crystal, symmetry, case, method, remark, result
Ca3PI3, I4132, "(110) surface, ending in half a plane of Ca2I4 over PI3, from the bulk band edges", HSE06, -, surface IP 5.60 eV
tetragonal GeIn₄Sb₂Te (101) surface, "I4̄2m, tetragonal", "terminated by a half-occupied layer of Te over In, from the bulk band edges", r2SCAN+rVV10, -, surface IP 4.94 eV
CrP3O9, P21/c, "(001) surface, ending in O (out of 3 O) over CrO (out of CrO3), O, O, P, P, half a plane of O, O, O (out of CrO2), 2 O (out of 3 O) and P, from the bulk band edges", HSE06, -, surface IP 8.27 eV
rhombohedral N₃Na (101̄4) surface, -, "terminated by N over NaN, from the bulk band edges", r2SCAN, -, surface IP 5.84 eV
SrGe2I6, -, "neutral I vacancy (next to 3 Ge) in a sheet, 27-atom cell", GAM, -, IP 4.35 eV
CsNaY3(O2)F9, P-6m2, (0001) surface, r2SCAN+rVV10, -, surface IP 6.03 eV
half-Heusler HfPdSn (110) surface, -, "terminated by HfPdSn over HfPdSn, from the bulk band edges", HSE06, -, surface IP 4.51 eV
triclinic F₄NO₃RbTe (100) surface, "P1̄, triclinic", "terminated by O over O, a half-occupied layer of N₂F₄ and Rb, from the bulk band edges", HSE06, -, surface IP 9.02 eV
rhombohedral Ni₅O₁₅Sr₆ (101̄1) surface, "R32, rhombohedral", "terminated by O over O and SrNi, from the bulk band edges", r2SCAN+U, -, surface IP 4.82 eV
rhombohedral Ca₃CoIrO₆ (101̄1) surface, "R3̄c, rhombohedral", "terminated by Ca over O, from the bulk band edges", r2SCAN, -, surface IP 3.90 eV
monoclinic Al₂Cu₂SeTe₃ (110) surface, "C2, monoclinic", "terminated by Te over Al, from the bulk band edges", HSE06, -, surface IP 5.63 eV
monoclinic CuLaMgSe₃ (101) surface, "P2₁/m, monoclinic", "terminated by Se over Mg, from the bulk band edges", HSE06, -, surface IP 5.63 eV
MgIn2N2, R-3m, (10-14) surface, r2SCAN, -, surface IP 4.07 eV
InGa5Te3Se3, -, sheet, HSE06, doubtful, IP 5.75 eV
tetragonal CaF₈SrZn₂ (001) surface, "I4̄, tetragonal", "terminated by 2 F over CaZn, from the bulk band edges", r2SCAN, -, surface IP 8.78 eV
hexagonal In₂SSe, "P6₃mc, hexagonal", "freestanding sheet, 4 layers", PBEsol+D3(BJ), -, surface IP 5.56 eV
tetragonal Be₂GeP₄Sn (001) surface, "I4̄, tetragonal", "terminated by a half-occupied layer of P over BeSn, from the bulk band edges", HSE06, -, surface IP 4.76 eV
hexagonal MoSi₂ (101̄0) surface, -, "terminated by a half-occupied layer of Si over Si, from the bulk band edges", HSE06, -, surface IP 4.36 eV
trigonal CaO₆SnTe (112̄0) surface, "P312, trigonal", 7.9 Å film, PBEsol, -, surface IP 6.93 eV
Cu2BeSiTe4, I-42m, "(102) surface, ending in Cu2BeSiTe4 over Cu2BeSiTe4, from the bulk band edges", r2SCAN+rVV10, -, surface IP 4.76 eV
tetragonal Cs₂O₁₆S₃U₂ (001) surface, "P4̄2₁m, tetragonal", "terminated by a half-occupied layer of Cs over Cs, from the bulk band edges", r2SCAN, -, surface IP 6.18 eV
monoclinic Al₂AsB₂N₃ (010) surface, "Cm, monoclinic", 4.0 Å film, HSE12s+SOC, doubtful: this k-mesh is coarse for a metal, surface IP 5.11 eV
Na2PSe2S, C2/m, (110) surface, r2SCAN+rVV10, -, surface IP 4.96 eV
SeSn₂Te, -, freestanding sheet, HSE12, -, IP 4.21 eV